Within DFT (r2SCAN), GaZnAuAg2 in P21/m is found to have a V_zz at the Zn nucleus of 1.63 ×10²¹ V/m², an asymmetry parameter η of the Zn EFG tensor of 0.79, a Zn quadrupolar coupling constant C_Q (absolute value) of 4.80 MHz, a frequency of the uppermost Zn NQR line of 1.31 MHz, a V_zz at the Ga nucleus of 1.37 ×10²¹ V/m² and an asymmetry parameter η of the Ga EFG tensor of 0.52.